First-principles data

| crystal | symmetry | functional | result |
|---|---|---|---|
| TaNb4C5 | P-6m2, No. 187 | PET-OMat-S (machine-learned potential) | volume of the unit cell (10 atoms) 117.2 Å³ |
| CdZn2Se3 | P31m, No. 157 | r2SCAN+D3(BJ) | volume of the unit cell 291.1 Å³; number of atoms in the cell 12 |
| HgZn2S3 | P3m1, No. 156 | r²SCAN | volume of the unit cell (Z = 1) 129.3 Å³ |
| Ag3Mg2BiO6 | C2/m, No. 12 | r²SCAN | volume of the unit cell (Z = 2) 324.9 Å³; volume per atom 13.54 Å³ |
| Sc2Nb2AlC2Cl | P63/mmc, No. 194 | r²SCAN | volume of the unit cell 238.7 Å³; number of formula units Z 2 |
| MgFeGe | P4/nmm, No. 129 | r2SCAN+rVV10 | volume of the unit cell 94.80 Å³; number of formula units Z 2 |
| TaCo2As12 | C2/c | GGA-PBE | volume of the unit cell (Z = 4) 1113 Å³; volume per atom 18.55 Å³ |
| Sr2Ca3Pt2 | C2/m | PET-OMat-S (machine-learned potential) | volume of the unit cell 442.8 Å³; number of atoms in the cell 14 |
| InPd | P-6m2, No. 187 | r²SCAN | volume of the unit cell 36.69 Å³; number of formula units Z 1 |
| Hf10NiSnSb4 | I422, No. 97 | r²SCAN | volume of the unit cell 665.3 Å³; number of formula units Z 2; volume per atom 20.79 Å³ |
| V2InC | P63/mmc, No. 194 | SevenNet-l3i5 (machine-learned potential) | volume of the unit cell 107.8 Å³; number of atoms in the cell 8; volume per atom 13.47 Å³ |
| Mn7W(PO4)12 | P1, No. 1 | r²SCAN | volume of the unit cell 781.3 Å³; number of formula units Z 1 |